Calculated properties

Within r2SCAN meta-GGA, the (001) orthorhombic Pr-Ni-Sn compound Pr$_2$Ni$_2$Sn surface (Immm, #71) is found to have a ΔE$_{ads}$ of undissociated N$_2$ at the r²SCAN level of -0.59 eV.